{"compound": "amorphous SiO2/largely crystalline HfO2 with an oxide layer of 50% Sr and 50% Y", "method": "r²SCAN", "remark": "a learned potential made the glass", "ΔV_th [V]": -0.611, "increase in stack thickness [Å]": 2.542, "energy per cation with respect to the bulk crystalline oxide [eV]": -0.616}
{"compound": "half-Heusler YNiSb", "method": "revPBE+D3", "heat of formation [eV per atom]": -0.95}